Calculated properties

| crystal | space group | system | method | result |
|---|---|---|---|---|
| CaCdSn2O6 | No. 146 | - | a calculation of effective masses (r2SCAN on HSE06's structure, without spin-orbit coupling) | avg. m_h* 5.84 m_e; electron DOS mass 0.28 m_e; effective electron mass m_n* in the direction of lowest mass 0.28 m_e; electron effective mass in the heaviest direction 0.29 m_e; splitting between the lowest and next conduction bands at the conduction band minimum 4.35 eV; valence-band DOS effective mass 14.01 m_e |
| Sr2TiSnO6 | No. 14 | - | r2SCAN with independent particles and G0W0's gap, at long wavelengths | static birefringence Δn (IPA) 0.010; static refractive index in the independent-particle approximation 2.00 |
| MgRh2H6 | No. 139 | compare: mixture | LDA against the same mixture | energy above the competing phase assemblage in the local-density approximation 88 meV atom⁻¹ |
| NaIn2 | No. 63 | - | PBEsol | ρ(300 K) for 8 nm × 8 nm wire 26.9 uOhm cm |
| wolframite-type ScTaO4 | No. 13 | - | PBEsol | modulus of rigidity (Hill average) 74.42 GPa; Young's modulus (Voigt–Reuss–Hill average) 196.7 GPa; highest Gamma-point phonon wavenumber of the calculated cell 818.3 1/cm; ν_VRH 0.322; longitudinal sound velocity v_l (polycrystalline) 6.396 km/s; transverse sound velocity v_t of the polycrystalline aggregate 3.280 km/s |
| CoPd3Si4 | P4mm | - | PBE | E_f -0.46 eV atom⁻¹ |
| RbAu | No. 63 | wavelength: 633, thickness: 10 | PBEsol | optical reflectance for 633 nm light 30 %; −Re(ε)/Im(ε) at a wavelength of 633 nm 0.00; L* colour parameter 63; color coordinate a* -1; b* (yellowness/blueness) -2; chroma 2 |
| InGaAl2P4 | No. 156 | +3% biaxial strain in the (0001) plane, other dimensions held | PBEsol | calculated smallest direct gap 0.798 eV |